Calculated properties

Within r2SCAN+rVV10, ZnGaSb2 (I-42d) is found to have a per-atom electron population of the occupied Zn(3d) states of 10, a centroid of the occupied Zn 3d PDOS (EF = 0) of -6.93 eV, a per-atom electron population of the occupied Ga(4s) states of 1.2, a centroid of the occupied Ga 4s PDOS (EF = 0) of -6.61 eV, a per-atom electron population of the occupied Ga(4p) states of 2.0 and a per-atom electron population of the occupied Sb(5s) states of 1.6. La3Mn2Si2N3 (I4/mmm) was studied in DFT (r2SCAN), where its per-atom electron population of the occupied Si(3p) states equals 2.6, its centroid of the occupied Si 3p PDOS (EF = 0) equals -3.29 eV, its per-atom electron population of the occupied N(2p) states equals 4.0 and its centroid of the occupied N 2p PDOS (EF = 0) equals -2.99 eV. Within DFT (r2SCAN), BaCu6Ge2 (P4/mmm) is found to have a per-atom electron population of the occupied Ba(5p) states of 6.0, a centroid of the occupied Ba 5p PDOS (EF = 0) of -13.65 eV, a per-atom electron population of the occupied Cu(3d) states of 9.8, a centroid of the occupied Cu 3d PDOS (EF = 0) of -3.04 eV, a per-atom electron population of the occupied Ge(4s) states of 1.7 and a centroid of the occupied Ge 4s PDOS (EF = 0) of -8.43 eV. Within r2SCAN+rVV10, Ba2Sc2Bi2P (I4/mmm) is found to have a per-atom electron population of the occupied Ba(5p) states of 6.0, a centroid of the occupied Ba 5p PDOS (EF = 0) of -14.65 eV, a per-atom electron population of the occupied Sc(3d) states of 1.8, a centroid of the occupied Sc 3d PDOS (EF = 0) of -2.69 eV, a per-atom electron population of the occupied Bi(6s) states of 1.8 and a centroid of the occupied Bi 6s PDOS (EF = 0) of -11.09 eV.